| Formula | Space group | Functional | Result |
|---|---|---|---|
| RhSbO₄ | I4₁md, no. 109 | r²SCAN | calculated smallest direct gap 0.88 eV; calculated band gap including spin-orbit coupling 0.74 eV |
| Rb₂WSe₄ | Pnma, no. 62 | r2SCAN+rVV10 | calculated smallest direct gap 1.55 eV; calculated band gap including spin-orbit coupling 1.52 eV |
| Ti₂NbFe₂NiAs₃ | I4̄m2, no. 119 | HSE | calculated smallest direct gap 1.82 eV |
| InThNS₂ | P4/nmm, no. 129 | HSE | calculated smallest direct gap 1.29 eV; calculated band gap including spin-orbit coupling 1.17 eV; calculated E_g^dir (with SOC) 1.18 eV |
| ordered Cd₀.₅Zn₀.₅SiP₂ | I4̄, no. 82 | HSE | calculated smallest direct gap 2.13 eV; calculated band gap including spin-orbit coupling 2.13 eV |
| CH₆O₈P₂Pu | P2₁/c, no. 14 | HSE | calculated smallest direct gap 3.32 eV |
| NaLiScF₅ | C2/c, no. 15 | HSE | calculated smallest direct gap 9.13 eV; calculated band gap including spin-orbit coupling 9.13 eV |
| HfAl₄C₄ | P6₃mc, no. 186 | HSE | calculated smallest direct gap 1.40 eV |
| La₂Te₂S | Cmc2₁, no. 36 | HSE | calculated smallest direct gap 1.85 eV; calculated band gap including spin-orbit coupling 1.65 eV; calculated E_g^dir (with SOC) 1.75 eV |
| Sr₂Cu₂ZrSe₅ | C2/m, no. 12 | HSE | calculated smallest direct gap 0.88 eV; calculated band gap including spin-orbit coupling 0.56 eV; calculated E_g^dir (with SOC) 0.80 eV |
| C₆H₂PO₂F₅ | P2₁, no. 4 | r2SCAN+rVV10 | calculated smallest direct gap 4.22 eV |
| SrGaOsO₆ | P312, no. 149 | HSE | calculated smallest direct gap 1.47 eV |
| Rb2EuGaSi4O12 | C2/c | HSE | calculated smallest direct gap 3.65 eV |
| ordered Ba₀.₅Ca₀.₅TiN₂ | P4mm, no. 99 | HSE | calculated smallest direct gap 1.95 eV; calculated band gap including spin-orbit coupling 1.75 eV |
| La3Ga5GeO14 | P321 | r²SCAN | calculated smallest direct gap 4.18 eV |
| C₇H₉ClN₄O₂ | P1̄, no. 2 | HSE | calculated smallest direct gap 3.09 eV; calculated band gap including spin-orbit coupling 3.09 eV |
| SrSbSe3 | P212121 | HSE | calculated smallest direct gap 1.02 eV |
| KFeB₄O₆F₃ | P2₁/c, no. 14 | r2SCAN+U | calculated smallest direct gap 3.54 eV |
| ordered Cs₀.₅Rb₀.₅AgBr₂ | P4/mmm, no. 123 | HSE | calculated smallest direct gap 2.55 eV; calculated band gap including spin-orbit coupling 1.31 eV |
| SrSn₅Se₆ | C2/m, no. 12 | HSE | calculated smallest direct gap 0.38 eV; calculated band gap including spin-orbit coupling 0.32 eV; calculated E_g^dir (with SOC) 0.32 eV |
| ordered HgSn₀.₅Ge₀.₅P₂ | I4̄, no. 82 | r²SCAN | calculated smallest direct gap 0.18 eV |
| PbPa₂O₇ | R3̄m, no. 166 | r²SCAN | calculated smallest direct gap 1.65 eV; calculated band gap including spin-orbit coupling 1.11 eV |
| In3AlSb4 | P-43m | HSE | calculated smallest direct gap 0.84 eV; calculated band gap including spin-orbit coupling 0.60 eV |
| NaSi | C2/c | HSE | calculated smallest direct gap 1.74 eV |